We ran r2SCAN on a dilute Zr impurity in Al$_8$Mo$_3$ (space group #12) (remark: it replaces Mo; with a chemical potential of -0.94 eV for the replaced atom) and found that its solution energy relative to the elemental solute is -0.39 eV.

We ran r2SCAN+rVV10 on C$_{30}$H$_{32}$N$_2$O$_2$S$_2$Si$_2$ (space group #2) and found that its C24 is -1.3 GPa, its C25 is 1.3 GPa, its C26 is -3.0 GPa, its C34 is 1.8 GPa, its C35 is 0.8 GPa and its C36 is 1.6 GPa.

We ran HSE06 on AlSiTe (space group #166) and found that its theoretical bandgap energy is 1.5 eV.

When MoNaF$_6$ (001) (space group #225) (12.6 Å slab) is calculated with PBEsol, the net magnetization is 0.1 Bohr magnetons per atom.

When Ce$_2$SrBaO$_6$ (space group #11) is calculated with r2SCAN, the lattice contribution to the thermal conductivity at room temperature, maximized over direction (Boltzmann equation, r2SCAN functional) is 1.76 W/(m·K).

When Al$_3$AgCs$_2$Te$_6$ (space group #15) is calculated with r2SCAN, the average volume per atom is 37 A^3/atom.

When YTlSi$_2$O$_6$ (space group #15) is calculated with r2SCAN, the V$_{zz}$ at the Tl nucleus is 6.84 ×10²¹ V/m², the quadrupole asymmetry parameter for thallium is 0.54, the V$_{zz}$ at the Y nucleus is 11.5 ×10²¹ V/m², the quadrupole asymmetry parameter for yttrium is 0.20, the V$_{zz}$ at the Si nucleus is -4.40 ×10²¹ V/m² and the quadrupole asymmetry parameter for silicon is 0.05.

We ran r2SCAN on η-Fe$_3$W$_3$C and found that its modulus of rigidity is 132 GPa and its modulus of elasticity in tension is 339 GPa.

When Tb in contact with Cd$_2$SeTe(001) is calculated with r2SCAN, the interface energy E$_{int}$ is -2.81 J/m^2.

When Fe$_4$ZnF$_{12}$ (space group #12) is calculated with r2SCAN+U, the net magnetization is 0.0 Bohr magnetons per atom.

We ran HSE06 fit to orders on Fe$_3$Ni$_2$Cs$_5$O$_{10}$ (space group #122) (transition: Néel) and found that its MFA antiferromagnetic ordering temperature T_N by total-energy mapping with the HSE06 hybrid functional is 1303 K, its Weiss temperature θ from exchange constants fitted to HSE06 spin-configuration energies is -1312 K, its magnon bandwidth W from a fit to HSE06 energies of magnetic configurations is 226 meV and its magnon velocity from HSE06 energy mapping is 40.2 km s⁻¹.

When 1L-Mo$_{0.5}$W$_{0.5}$Te$_2$/1L-BiTeI is calculated with r2SCAN+rVV10 (remark: unreliable, as it has next to no gap), the binding energy E$_b$ is 13.33 meV/Å² and the d$_{int}$ is 3.784 Å.

When a vacant Ag site in ε-silver vanadium oxide is calculated with r2SCAN with HSE06 band edges (remark: further charges may be stable), the ε(0/-) − E$_v$ is 0.54 eV and the E$_c$ − ε(0/-) is 1.35 eV.

When SnFeF$_4$ (space group #14) is calculated with HSE06, the highest Fe on-site moment magnitude within atom-centered spheres is 3.44 μB.

When SrRu2P2 (space group I4/mmm) is calculated with r2SCAN, the transition temperature T$_c$ calculated with μ* set to 0.10 is 0.00 K and the transition temperature T$_c$ calculated with μ* set to 0.16 is 0.00 K.

When Au$_2$CuY (space group #139) is calculated with LDA, the theoretical bandgap energy is 0.0 eV.